Simulation summary

CoGaB [#51] / r²SCAN / unit cell volume 872.0 Å³ / number of formula units Z 26 / volume per atom 11.18 Å³
Hg3S2Se [#8] / Stillinger-Weber (force field) / unit cell volume 625.8 Å³ / number of atoms in the cell 24
IrSnSe4 [#10] / rVV10 / unit cell volume 140.7 Å³ / number of atoms in the cell 6 / volume per atom 23.45 Å³
Ca3SnO4 [P21/m] / r²SCAN / unit cell volume (Z = 10) 1173 Å³
BaCuOF [P4/nmm] / revPBE / unit cell volume 130.7 Å³ / number of atoms in the cell 8
ZnVGe [P4/nmm] / HSE / unit cell volume 89.54 Å³ / number of atoms in the cell 6
molybdenum monoboride [#141] / MACE-MPA-0 (machine-learned potential) / unit cell volume (16 atoms) 166.4 Å³
MnHgSSe [#156] / GGA-PBEsol / unit cell volume (Z = 1) 99.62 Å³ / volume per atom 24.90 Å³
WGeSi [#63] / GGA-PBE / unit cell volume (Z = 4) 174.6 Å³ / volume per atom 14.55 Å³
In2AlGaN3As [Pm] / PET-OMAD-S (machine-learned potential) / unit cell volume 123.7 Å³ / number of formula units Z 1
Hf2CuSn [#123] / r²SCAN / unit cell volume (Z = 1) 76.18 Å³
GeGaSb3Te7 [P3m1] / LDA / unit cell volume (12 atoms) 348.6 Å³
KAuTe [#67] / r²SCAN / unit cell volume 418.1 Å³ / number of atoms in the cell 12
Ni7Mg [#225] / EAM (force field) / unit cell volume 404.8 Å³ / number of atoms in the cell 32
ThInPo [#62] / r²SCAN / unit cell volume 380.8 Å³ / number of atoms in the cell 12
Li2VNbS6 [#146] / SevenNet-l3i5 (machine-learned potential) / unit cell volume (hexagonal axes) 558.5 Å³ / number of atoms in the cell 30 / volume per atom 18.62 Å³